| Compound | Functional | Remark | Vibrational contribution to the entropy at room temperature [k_B per atom] | Energy of zero-point motion [meV atom⁻¹] |
|---|---|---|---|---|
| glassy Nb0.62Ti0.23Zr0.15O2.31 | r²SCAN+rVV10 | a learned potential made the glass | 2.27 | 71.9 |
| glassy Hf0.56Zr0.39Ti0.05O2 | r²SCAN+rVV10 | a learned potential made the glass | 2.36 | 68.1 |